First-principles data

* V5Pt [C2/m]: r2SCAN lowest optical phonon at the zone centre (negative if imaginary) 144.2 cm⁻¹
* ilmenite-type ZnTiO3 [R-3], Co substituting for Zn, 1 in 8: DD-r2SCANH computed widest gap near the Fermi level 4.056 eV, computed gap between filled and empty levels 4.056 eV, net spin moment of the cell 3 μB, largest spin moment on one atom 2.737 μB [experiment: undoped ZnTiO3 (R-3): band gap = 3.1 eV]